First-principles data

tetragonal HgSnAs2 (I-42d), (103) surface | r²SCAN+rVV10 | surface energy per unit area: 0.57 J/m2